Q: What does r2SCAN give for lanthanum mercury silicide (LaHgSi) in Cmcm, no. 63?
A: The electrons per atom (filled shells, Si 3p) is 2.8 and the band centre from the Fermi level (filled shells, Si 3p) is -3.28 eV.

Q: What does r2SCAN give for VNi5Zn2 in I4/mmm?
A: The electrons per atom (filled shells, V 3d) is 3.9, the band centre from the Fermi level (filled shells, V 3d) is -2.62 eV, the electrons per atom (filled shells, Ni 3d) is 8.9, the band centre from the Fermi level (filled shells, Ni 3d) is -2.01 eV, the electrons per atom (filled shells, Zn 3d) is 10 and the band centre from the Fermi level (filled shells, Zn 3d) is -7.46 eV.

Q: What does r2SCAN give for ScPt2Ga in P63/mmc?
A: The electrons per atom (filled shells, Sc 3d) is 1.7, the band centre from the Fermi level (filled shells, Sc 3d) is -2.57 eV, the electrons per atom (filled shells, Pt 5d) is 9.0, the band centre from the Fermi level (filled shells, Pt 5d) is -3.60 eV, the electrons per atom (filled shells, Ga 4s) is 1.3 and the band centre from the Fermi level (filled shells, Ga 4s) is -7.07 eV.

Q: What does r2SCAN+U give for silver lead neptunium chloride (Ag<sub>2</sub>PbNpCl<sub>8</sub>) in P-1, no. 2?
A: The electrons per atom (filled shells, Ag 4d) is 9.9, the band centre from the valence band top (filled shells, Ag 4d) is -1.86 eV, the electrons per atom (filled shells, Pb 6s) is 2.0, the band centre from the valence band top (filled shells, Pb 6s) is -6.74 eV, the electrons per atom (filled shells, Pb 6p) is 1.2 and the electrons per atom (filled shells, Np 6d) is 2.1.

Q: What does r2SCAN give for cesium silver mercury fluoride (Cs<sub>3</sub>Ag<sub>2</sub>HgF<sub>9</sub>) in P-3m1, no. 164?
A: The electrons per atom (filled shells, Cs 5p) is 6.0, the band centre from the Fermi level (filled shells, Cs 5p) is -6.39 eV, the electrons per atom (filled shells, Ag 4d) is 9.4, the band centre from the Fermi level (filled shells, Ag 4d) is -2.72 eV, the electrons per atom (filled shells, Hg 5d) is 9.9 and the band centre from the Fermi level (filled shells, Hg 5d) is -5.10 eV.

Task: estimate the r2SCAN+rVV10 result for C<sub>8</sub>H<sub>6</sub>CdCl<sub>2</sub>N<sub>4</sub> in Cmcm, no. 63.
Answer: electrons per atom (filled shells, Cd 4d) 10, band centre from the valence band top (filled shells, Cd 4d) -6.37 eV, electrons per atom (filled shells, C 2p) 2.7, band centre from the valence band top (filled shells, C 2p) -5.14 eV, electrons per atom (filled shells, N 2p) 3.3 and band centre from the valence band top (filled shells, N 2p) -4.07 eV

Task: estimate the r2SCAN result for intermetallic TiCr<sub>4</sub>Al in F-43m, no. 216.
Answer: electrons per atom (filled shells, Ti 3d) 2.9, band centre from the Fermi level (filled shells, Ti 3d) -1.32 eV, electrons per atom (filled shells, Cr 3d) 5.2, band centre from the Fermi level (filled shells, Cr 3d) -1.78 eV, electrons per atom (filled shells, Al 3p) 2.4 and band centre from the Fermi level (filled shells, Al 3p) -3.01 eV

Q: What does r2SCAN give for intermetallic Sr<sub>2</sub>MgAg in P4/mmm, no. 123?
A: The electrons per atom (filled shells, Ag 4d) is 9.9 and the band centre from the Fermi level (filled shells, Ag 4d) is -4.79 eV.

Q: What does r2SCAN+rVV10 give for C<sub>9</sub>H<sub>12</sub>BIO<sub>5</sub> in P-1, no. 2?
A: The electrons per atom (filled shells, C 2p) is 2.7, the band centre from the valence band top (filled shells, C 2p) is -5.41 eV, the electrons per atom (filled shells, H 1s) is 0.6, the band centre from the valence band top (filled shells, H 1s) is -5.76 eV, the electrons per atom (filled shells, B 2p) is 1.3 and the band centre from the valence band top (filled shells, B 2p) is -5.63 eV.

Q: What does r2SCAN give for strontium platinum arsenide (SrPtAs) in I4<sub>1</sub>md, no. 109?
A: The electrons per atom (filled shells, Pt 5d) is 9.2, the band centre from the Fermi level (filled shells, Pt 5d) is -3.18 eV, the electrons per atom (filled shells, As 4s) is 1.7, the band centre from the Fermi level (filled shells, As 4s) is -11.32 eV, the electrons per atom (filled shells, As 4p) is 4.1 and the band centre from the Fermi level (filled shells, As 4p) is -3.24 eV.

Task: estimate the r2SCAN result for Ti<sub>2</sub>CSe in R3m, no. 160.
Answer: electrons per atom (filled shells, Ti 3d) 2.9, band centre from the Fermi level (filled shells, Ti 3d) -3.04 eV, electrons per atom (filled shells, C 2p) 3.4, band centre from the Fermi level (filled shells, C 2p) -3.72 eV, electrons per atom (filled shells, Se 4p) 4.6 and band centre from the Fermi level (filled shells, Se 4p) -4.76 eV

Q: What does r2SCAN give for Rh<sub>4</sub>La<sub>2</sub>Sb<sub>3</sub>Te in P-4m2, no. 115?
A: The electrons per atom (filled shells, La 5d) is 2.1, the band centre from the Fermi level (filled shells, La 5d) is -2.51 eV, the electrons per atom (filled shells, La 4f) is 0.2, the band centre from the Fermi level (filled shells, La 4f) is -1.73 eV, the electrons per atom (filled shells, Rh 4d) is 8.5 and the band centre from the Fermi level (filled shells, Rh 4d) is -2.69 eV.

Q: What does r2SCAN give for LaRh2GaAs in P4/nmm?
A: The electrons per atom (filled shells, Ga 4s) is 1.1, the band centre from the Fermi level (filled shells, Ga 4s) is -6.71 eV, the electrons per atom (filled shells, Ga 4p) is 2.0, the band centre from the Fermi level (filled shells, Ga 4p) is -3.05 eV, the electrons per atom (filled shells, As 4s) is 1.5 and the band centre from the Fermi level (filled shells, As 4s) is -12.06 eV.

Task: estimate the r2SCAN result for lanthanum tin oxide (La<sub>4</sub>Sn<sub>2</sub>O) in I4/mmm, no. 139.
Answer: electrons per atom (filled shells, Sn 5p) 3.1, band centre from the Fermi level (filled shells, Sn 5p) -1.58 eV, electrons per atom (filled shells, O 2p) 4.7 and band centre from the Fermi level (filled shells, O 2p) -5.23 eV

Q: What does r2SCAN give for intermetallic La<sub>2</sub>PtIn<sub>3</sub> in P6<sub>3</sub>/mmc, no. 194?
A: The electrons per atom (filled shells, La 5d) is 2.2, the band centre from the Fermi level (filled shells, La 5d) is -1.95 eV, the electrons per atom (filled shells, La 4f) is 0.2, the band centre from the Fermi level (filled shells, La 4f) is -1.28 eV, the electrons per atom (filled shells, Pt 5d) is 9.0 and the band centre from the Fermi level (filled shells, Pt 5d) is -3.08 eV.

Q: What does r2SCAN give for Ag7S2F2 in C2/m?
A: The electrons per atom (filled shells, Ag 4d) is 9.8, the band centre from the Fermi level (filled shells, Ag 4d) is -3.83 eV, the electrons per atom (filled shells, S 3p) is 4.9, the band centre from the Fermi level (filled shells, S 3p) is -3.75 eV, the electrons per atom (filled shells, F 2p) is 5.7 and the band centre from the Fermi level (filled shells, F 2p) is -3.66 eV.

Task: estimate the r2SCAN+rVV10 result for thallium bismuth cadmium bromide (TlBiCdBr<sub>6</sub>) in P-31c, no. 163.
Answer: electrons per atom (filled shells, Cd 4d) 10, band centre from the valence band top (filled shells, Cd 4d) -7.52 eV, electrons per atom (filled shells, Br 4p) 5.5 and band centre from the valence band top (filled shells, Br 4p) -1.81 eV

Q: What does r2SCAN give for Ni<sub>3</sub>Sb<sub>2</sub>Se<sub>2</sub> in C2/m, no. 12?
A: The electrons per atom (filled shells, Ni 3d) is 8.8, the band centre from the Fermi level (filled shells, Ni 3d) is -2.31 eV, the electrons per atom (filled shells, Sb 5s) is 1.8, the band centre from the Fermi level (filled shells, Sb 5s) is -9.73 eV, the electrons per atom (filled shells, Sb 5p) is 3.3 and the band centre from the Fermi level (filled shells, Sb 5p) is -3.81 eV.

Task: estimate the r2SCAN result for strontium gallium aluminum germanide (Sr<sub>3</sub>GaAlGe<sub>2</sub>) in Imm2, no. 44.
Answer: electrons per atom (filled shells, Ga 4s) 1.2, band centre from the Fermi level (filled shells, Ga 4s) -6.80 eV, electrons per atom (filled shells, Ga 4p) 2.6, band centre from the Fermi level (filled shells, Ga 4p) -2.59 eV, electrons per atom (filled shells, Al 3p) 2.5 and band centre from the Fermi level (filled shells, Al 3p) -2.82 eV

Q: What does r2SCAN+rVV10 give for C<sub>6</sub>H<sub>4</sub>Cl<sub>5</sub>NSTe<sub>2</sub> in P-1, no. 2?
A: The electrons per atom (filled shells, Cl 3p) is 5.4 and the band centre from the valence band top (filled shells, Cl 3p) is -2.05 eV.

Q: What does r2SCAN give for CuAgZn5 in P4/mmm?
A: The electrons per atom (filled shells, Cu 3d) is 9.8, the band centre from the Fermi level (filled shells, Cu 3d) is -3.61 eV, the electrons per atom (filled shells, Ag 4d) is 9.9, the band centre from the Fermi level (filled shells, Ag 4d) is -5.54 eV, the electrons per atom (filled shells, Zn 3d) is 10 and the band centre from the Fermi level (filled shells, Zn 3d) is -7.64 eV.

Task: estimate the r2SCAN result for Ba2PdGe3 in Fmmm.
Answer: electrons per atom (filled shells, Ba 5p) 6.0, band centre from the Fermi level (filled shells, Ba 5p) -13.51 eV, electrons per atom (filled shells, Pd 4d) 9.5, band centre from the Fermi level (filled shells, Pd 4d) -2.81 eV, electrons per atom (filled shells, Ge 4s) 1.5 and band centre from the Fermi level (filled shells, Ge 4s) -8.26 eV

Task: estimate the r2SCAN result for strontium-intercalated graphite (SrC<sub>6</sub>).
Answer: electrons per atom (filled shells, C 2p) 3.0 and band centre from the Fermi level (filled shells, C 2p) -7.85 eV

Task: estimate the r2SCAN result for titanium iridium nitride (Ti<sub>3</sub>IrN) in Imma, no. 74.
Answer: electrons per atom (filled shells, Ti 3d) 2.7, band centre from the Fermi level (filled shells, Ti 3d) -2.43 eV, electrons per atom (filled shells, Ir 5d) 7.9, band centre from the Fermi level (filled shells, Ir 5d) -3.20 eV, electrons per atom (filled shells, N 2p) 4.2 and band centre from the Fermi level (filled shells, N 2p) -5.41 eV

Q: What does r2SCAN give for weberite-type TaGd<sub>3</sub>O<sub>7</sub> in C222<sub>1</sub>, no. 20?
A: The electrons per atom (filled shells, O 2p) is 4.9 and the band centre from the valence band top (filled shells, O 2p) is -2.16 eV.

Task: estimate the r2SCAN result for intermetallic Ba<sub>6</sub>PtIn<sub>2</sub> in P2<sub>1</sub>/c, no. 14.
Answer: electrons per atom (filled shells, Ba 5p) 6.0, band centre from the Fermi level (filled shells, Ba 5p) -14.42 eV, electrons per atom (filled shells, Pt 5d) 9.5, band centre from the Fermi level (filled shells, Pt 5d) -3.22 eV, electrons per atom (filled shells, In 5s) 1.7 and band centre from the Fermi level (filled shells, In 5s) -4.89 eV

Q: What does r2SCAN give for sodium barium palladium hydride (NaBaPdH<sub>3</sub>) in P6<sub>3</sub>/mmc, no. 194?
A: The electrons per atom (filled shells, Ba 5p) is 6.0, the band centre from the valence band top (filled shells, Ba 5p) is -13.10 eV, the electrons per atom (filled shells, Pd 4d) is 9.6, the band centre from the valence band top (filled shells, Pd 4d) is -2.26 eV, the electrons per atom (filled shells, H 1s) is 1.5 and the band centre from the valence band top (filled shells, H 1s) is -3.57 eV.

Q: What does r2SCAN give for Y2Mg3Cu4 in C2/m?
A: The electrons per atom (filled shells, Y 4d) is 2.5, the band centre from the Fermi level (filled shells, Y 4d) is -1.92 eV, the electrons per atom (filled shells, Cu 3d) is 9.8 and the band centre from the Fermi level (filled shells, Cu 3d) is -3.30 eV.

Task: estimate the r2SCAN result for intermetallic La<sub>2</sub>Pt<sub>4</sub>Ga<sub>3</sub>Bi in P-4m2, no. 115.
Answer: electrons per atom (filled shells, La 5d) 2.0, band centre from the Fermi level (filled shells, La 5d) -2.83 eV, electrons per atom (filled shells, La 4f) 0.2, band centre from the Fermi level (filled shells, La 4f) -2.12 eV, electrons per atom (filled shells, Pt 5d) 9.0 and band centre from the Fermi level (filled shells, Pt 5d) -3.53 eV

Q: What does r2SCAN give for intermetallic ScTi<sub>5</sub> in P-62m, no. 189?
A: The electrons per atom (filled shells, Sc 3d) is 2.0, the band centre from the Fermi level (filled shells, Sc 3d) is -1.30 eV, the electrons per atom (filled shells, Ti 3d) is 2.9 and the band centre from the Fermi level (filled shells, Ti 3d) is -1.17 eV.

Task: estimate the r2SCAN result for intermetallic Ca<sub>3</sub>Ga<sub>2</sub>Sn<sub>4</sub> in C2/m, no. 12.
Answer: electrons per atom (filled shells, Sn 5p) 3.2 and band centre from the Fermi level (filled shells, Sn 5p) -1.96 eV

Task: estimate the r2SCAN result for ruthenium zinc phosphide (RuZnP) in Pnma, no. 62.
Answer: electrons per atom (filled shells, Ru 4d) 7.5, band centre from the Fermi level (filled shells, Ru 4d) -3.08 eV, electrons per atom (filled shells, Zn 3d) 10, band centre from the Fermi level (filled shells, Zn 3d) -7.83 eV, electrons per atom (filled shells, P 3p) 3.7 and band centre from the Fermi level (filled shells, P 3p) -5.24 eV